A Se atom occupying an As lattice site in Ba3As14 [P2_1/c, no. 14] (site 4e at 0.39 0.56 0.82, in the growth that favours it most) was studied in r2SCAN+rVV10 with HSE06 band edges, where its defect formation energy at the valence band maximum (q = +1) equals 0.61 eV, its defect formation energy at the valence band maximum (q = 0) equals 1.61 eV and its defect formation energy at the valence band maximum (q = -1) equals 2.93 eV.

Within r2SCAN+rVV10 shifted to the HSE06 gap, Cs5OBrCl2 [Immm, no. 71] is found to have a computed onset energy in excess of the band gap Eg of 1.86 eV, an E_onset (direct absorption, α = 10/μm) of 6.06 eV, an optical absorption coefficient for vertical transitions at a wavelength of 589 nm of 0.019 per μm and a limiting efficiency of a 0.5-micrometre-thick solar cell based on the direct absorption spectrum of 1.5 %.

Within r2SCAN, Nb2AuN [Cmcm, no. 63] is found to have an intensity reflection coefficient at 450 nm of 53 %, an intensity reflection coefficient at 550 nm of 58 %, an intensity reflection coefficient at 633 nm of 59 % and an intensity reflection coefficient at 650 nm of 59 %.

Within r2SCAN with spin–orbit coupling, electrons in ZnIn2SeS3 [P2/m] is found to have a thermopower at 900 K for a doping level of 1e+18 cm⁻³ of -533 μV/K, a thermopower at 900 K for a doping level of 1e+19 cm⁻³ of -345 μV/K, a thermopower at 900 K for a doping level of 1e+20 cm⁻³ of -205 μV/K and a thermopower at 900 K for a doping level of 1e+21 cm⁻³ of -100 μV/K.

SrZnGa2Ge [Imm2, no. 44] was studied in r2SCAN, where its principal EFG component Vzz at the Sr site equals 2.11 ×10²¹ V/m², its Sr-site field-gradient asymmetry parameter equals 0.33, its Sr NQCC (absolute value) equals 15.6 MHz, its highest pure quadrupole resonance frequency of strontium equals 2.57 MHz, its principal EFG component Vzz at the Zn site equals -3.03 ×10²¹ V/m² and its Zn-site field-gradient asymmetry parameter equals 0.46.

Within r2SCAN, Cu4AuIn [C2/m] is found to have a cell volume per atom of 14.1 Å³/atom.

Tm3Ru2Ge3 [Cmcm] was studied in r2SCAN, where its C_abs/V of a small sphere in water (400–700 nm) equals 14 μm²/μm³ and its C_abs/V of a small sphere in water (700–1350 nm) equals 5.2 μm²/μm³.

Within r2SCAN+rVV10, Na3Ca2NbSe6 [C2/m, no. 12] is found to have a hole effective mass along [100] of 0.50 m0, a hole effective mass along the b axis of 0.57 m0 and an out-of-plane hole effective mass (⊥ ab) of 2.5 m0.

MgRh2Cu [C2/m] was studied in r2SCAN, where its mean Mg Bader volume equals 5.2 Å^3, its mean Rh Bader volume equals 18.3 Å^3 and its mean Cu Bader volume equals 13.6 Å^3.

the CoGa3/α-Ga2O3(0001) interface was studied in r2SCAN with HSE06 band edges (remark: this method failed its lab check), where its φBn equals 1.02 eV and its φBp equals 3.60 eV.

ordered Na0.5Li0.5Se [P-6m2, no. 187] was studied in LDA, where its lowest optical-branch frequency at the BZ center (negative for an imaginary mode) equals 76.01 cm⁻¹.

Ti2Ta2GeSi [P4mm, no. 99] was studied in SevenNet-l3i5 (machine-learned potential), where its cell volume per atom equals 15.9 Å³/atom.